First-principles data

[r²SCAN] TaMoCo₅Cu in P4/mmm, #123 (remark: another spin order may be lower): total magnetic moment = 0.96 μB per formula unit
[r²SCAN] NaInSe₂ in R3̄m, #166: total magnetic moment = 0.00 μB per formula unit
[r2SCAN+U] Li₂FeO₃ in P1̄, #2: total magnetic moment = 0.00 μB per formula unit
[r²SCAN] tetradymite-type Bi₂Te₂Se: total magnetic moment = 0.00 μB per formula unit
[r²SCAN] LuMo2Ga4 in I4/mmm: total magnetic moment = 0.00 μB per formula unit
[r²SCAN] Co₂SbAs in Pmmn, #59: total magnetic moment = 0.00 μB per formula unit
[LDA] Ca₂Co₃Pt in R3̄m, #166 (remark: another spin order may be lower): total magnetic moment = 2.18 μB per formula unit
[HSE06+D3] NbSCl in Pnnm, #58: total magnetic moment = 0.00 μB per formula unit
[r²SCAN] In2GaS4 in Fd-3m: total magnetic moment = 0.00 μB per formula unit
[HSE06] Sr₂RuPbO₆ in I4/m, #87 (remark: another spin order may be lower): total magnetic moment = 2.57 μB per formula unit
[r2SCAN+U] Rb2NiPdF6 in I4/mmm: total magnetic moment = 0.00 μB per formula unit
[PBEsol] Mn₃Sn₂Al in Cmmm, #65 (remark: not the ground state; doubtful: two programs disagree under PBEsol): total magnetic moment = 6.88 μB per formula unit
[r2SCAN+U+rVV10] V₂O₂(SO₄)₃ in C2, #5: total magnetic moment = 0.00 μB per formula unit
[r2SCAN+rVV10] TlScTe2 in R-3m: total magnetic moment = 0.00 μB per formula unit
[r²SCAN] V₄Be₂C₅ in P3̄m1, #164: total magnetic moment = 0.00 μB per formula unit
[r²SCAN] CdAlSiAs₃ in Cc, #9: total magnetic moment = 0.00 μB per formula unit